| crystal | space group | case | method | remark | result |
|---|---|---|---|---|---|
| O₄SrTe | Pbcn, #60 | strontium interstitial (Srᵢ) | r2SCAN with HSE06 band edges | further charges may be stable | zero-phonon line energy E_ZPL for capture of a hole by the defect with charge 0 3.02 eV; lattice relaxation energy for hole capture by the 0 charge state 1.17 eV; average phonon energy ⟨ħω⟩ for hole trapping at a defect of charge 0 55 meV; lower bound on the HR factor for hole capture at charge 0 21.4; classical barrier for nonradiative hole capture in charge state 0 0.74 eV; vertical emission energy for radiative hole capture by the 0 state 1.86 eV |
| Ca4P6O19 | P-1 | C on O's site, site 2i at 0.39 0.73 0.72 | r2SCAN with HSE06 band edges | - | zero-phonon line (ZPL) for electron capture at q = 0 4.46 eV; dFC (electron capture, initial charge state 0) 1.66 eV; mean phonon energy ħω for electron capture at q = 0 82 meV; classical barrier for nonradiative electron capture in the 0 charge state 1.18 eV; luminescence peak if a centre of charge 0 captures an electron radiatively 2.80 eV; free-to-bound emission linewidth at room temperature (electron capture in charge state 0) 0.90 eV |